Computed values

Compound	Symmetry	Theory	Remark	Result
CsI	P63/mmc	MS0	-	conventional cell volume (4 atoms) 297.2 Å³
hexagonal CoPd	P-6m2	DFT-PBE	-	unit cell volume 26.76 Å³; number of formula units Z 1
tetragonal La₅CoSn	P4/mmm	DFT-r2SCAN	-	unit cell volume (Z = 1) 206.9 Å³
tetragonal Ni₃Zn₂Al	P4/mmm	DFT-PBE	-	unit cell volume (Z = 1) 72.66 Å³
orthorhombic Ti₃GaC	Cmcm	DFT-r2SCAN	-	unit-cell volume (Z = 4) 280.9 Å³
monoclinic germanium phosphide	-	rVV10	-	unit cell volume (Z = 12) 528.9 Å³
monoclinic Mg₃WO₆	P2₁/c	DFT-r2SCAN	-	unit cell volume 204.0 Å³; number of atoms in the cell 20
C15H11FO	Cc	r²SCAN+rVV10	-	unit cell volume 1042 Å³; number of atoms in the cell 112
hexagonal CaHOBr	P6₃mc	AM05	-	unit-cell volume (8 atoms) 137.6 Å³
tetragonal Rb₂HgGeSe₄	I-42m	DFT-HSE06	-	unit-cell volume 492.3 Å³; number of formula units Z 2
CaZnTa2N2O4	I-42m	mBEEF	-	unit-cell volume 234.5 Å³; number of formula units Z 2
orthorhombic Nb₆MoOs	Pmmm	DFT-PBEsol	-	unit cell volume (Z = 1) 133.2 Å³
tetragonal Ba₃Fe₂O₅Te	P4/mmm	DFT-r2SCAN	-	unit cell volume (Z = 1) 196.8 Å³
monoclinic Tl₃AsSeS₂	Cm	DFT-PBEsol	-	volume of the conventional unit cell (Z = 2) 367.7 Å³; volume per atom 26.26 Å³
monoclinic BaMgAu₂Cd	C2	DFT-PBEsol	-	cell volume (30 atoms) 742.1 Å³
Mn2PdCdSb2	Pm	DFT-PBE	doubtful: the cells may differ in a second way, such as a distortion that only some of them made, so their differences needn't come from the stated change	unit cell volume (Z = 2) 257.6 Å³
rhombohedral Sr₃Sb₂O₄Te₂	R-3m	rVV10	-	unit cell volume (hexagonal axes, Z = 3) 719.2 Å³
tetragonal copper aluminum telluride	I-42d	DFT-PBEsol	-	unit cell volume (Z = 4) 430.5 Å³; volume per atom 26.91 Å³
Al	Im-3m	rSCAN	-	unit cell volume (2 atoms) 32.45 Å³; volume per atom 16.23 Å³
monoclinic Sr₄Ca₄Sn₃Ge	Pm	DFT-PBEsol	-	unit cell volume 393.8 Å³; number of formula units Z 1
tetragonal ZrPt₅Cu₂	I4/mmm	SevenNet-l3i5 (machine-learned potential)	-	conventional cell volume 242.1 Å³; number of atoms in the cell 16
monoclinic Nb₂VC₃	C2/m	DFT-r2SCAN	-	unit cell volume (Z = 4) 254.6 Å³
vacancy-ordered double perovskite Cs2PtBr6	Fm-3m	DFT-r2SCAN	-	unit cell volume (36 atoms) 1259 Å³
Ge6SSe3Te2	P3m1	PET-MAD-S 1.6 (machine-learned potential)	-	volume of the conventional unit cell 295.7 Å³; number of formula units Z 1